DFT results

Task: estimate the DFT-r2SCAN result for ThFe4B (space group P6/mmm).
Answer: conventional cell volume 165.7 Å³ and number of formula units Z 2